compound & symmetry & system & functional & remark & defect formation energy [eV] \\
\hline
CoBaP$_{2}$O$_{7}$ & P-1, #2 & neutral cobalt vacancy, Co-rich & r2SCAN+U & - & 4.97 \\
BaNi6B4 & P-3m1 & neutral Ba vacancy, Ba-rich & r2SCAN meta-GGA & Another defect let the crystal relax to a form that is 40 meV per atom lower, so the crystal is unstable at 0 K, and these numbers are for the undistorted form & 3.29 \\
HfZrO4 & I41/amd & neutral Zr vacancy, 24-atom cell, from the pure elements & LAK & doubtful: it includes the strain energy of another functional's geometry & 17.11 \\
NaYP₂S₆ & P1̄ & neutral S vacancy (V_S) (site 3 of 6), relative to the pure elements, supercell of 40 atoms & GGA-PBEsol & - & 1.31 \\
CaP3 & P-1 & neutral Ca vacancy, Ca-rich & r2SCAN meta-GGA & - & 4.11 \\
Ca-Y-Rh-Pd compound CaYRhPd & F-43m, #216 & neutral calcium vacancy, Ca-rich & r2SCAN meta-GGA & ends as Pd on Ca's site beside a vacancy of Pd & 1.99 \\
Hf2InN & R3m & neutral Hf vacancy (site 2 of 2), 28-atom cell, from the pure elements & r2SCAN+D3(BJ)-ATM & - & 2.64 \\
ordered In$_{0.875}$Ga$_{0.125}$As$_{0.125}$Sb$_{0.875}$ & P1, #1 & neutral indium vacancy (site 5 of 7), relative to the pure elements, supercell of 48 atoms & BEEF-vdW & doubtful: it includes the strain energy of another functional's geometry & 1.97 \\
B$_{6}$N$_{3}$P$_{2}$As & P3m1, #156 & neutral phosphorus-on-boron antisite (site 5 of 6), relative to the pure elements, supercell of 48 atoms & SevenNet-0 (machine-learned potential) & - & 2.18 \\
CuCaBN & P4/nmm, #129 & neutral copper vacancy, relative to the pure elements, supercell of 32 atoms & DFT-LDA & doubtful: it includes the strain energy of another functional's geometry & 1.18 \\
Sr2Pd4CuGe3 & P-4m2 & neutral Ge-on-Pd antisite (site 3 of 3), 30-atom cell, from the pure elements & r2SCAN meta-GGA & - & 0.39 \\
molybdenum boride Mo$_{3}$B$_{2}$ & P4/mbm, #127 & neutral boron vacancy, B-rich & r2SCAN meta-GGA & - & 1.51 \\
1T-vanadium diselenide & - & neutral vanadium vacancy, V-rich & r2SCAN+rVV10 & - & 3.75 \\
RuRhCoAl & P3m1 & neutral Al-on-Ru antisite, 36-atom cell, from the pure elements & PET-OMat-S (machine-learned potential) & - & -0.70 \\
ilmenite-type zinc metastannate & R-3, #148 & neutral zinc vacancy, Zn-rich & r2SCAN meta-GGA & - & 7.08 \\
Hf-Cu-In compound HfCu$_{8}$In$_{3}$ & P3m1, #156 & neutral indium vacancy (next to 12 Cu and 4 In), relative to the pure elements, supercell of 36 atoms & r2SCAN+SOC & doubtful: it includes the strain energy of another functional's geometry & 0.36 \\
Nb-Mo compound Nb$_{3}$Mo$_{13}$ & Pm-3m, #221 & neutral niobium vacancy, 32-atom cell, Mo-rich growth conditions & GGA-PBEsol & - & 3.68 \\
V$_{5}$B$_{2}$Ge & I4/mcm, #140 & neutral interstitial boron, relative to the pure elements, supercell of 32 atoms & r2SCAN meta-GGA & - & 1.39 \\
ordered PbSn$_{2}$Se$_{2.5}$Te$_{0.5}$ & P3m1, #156 & neutral selenium vacancy (site 4 of 5), relative to the pure elements, supercell of 36 atoms & r2SCAN+SOC & doubtful: it includes the strain energy of another functional's geometry & 2.18 \\
yttrium nickel germanide YNiGe$_{3}$ & Cmmm, #65 & neutral nickel vacancy, Ni-rich & r2SCAN meta-GGA & - & 1.02 \\
MgSeO4 & Cmcm & neutral Se vacancy, Se-rich & r2SCAN meta-GGA & - & 6.44 \\
Fe3Ge & Pm-3n & neutral Fe-on-Ge antisite, 32-atom cell, Ge-rich & GGA-PBEsol & - & 1.09 \\
NbSn2S6 & R-3 & neutral Sn-on-Nb antisite, 36-atom cell, from the pure elements & PET-OMat-S (machine-learned potential) & doubtful: it includes the strain energy of another functional's geometry & 1.68 \\
BaSrCa2Pt & P4/mmm & neutral B interstitial, 30-atom cell, from the pure elements & MACE-MPA-0 (machine-learned potential) & - & 1.29 \\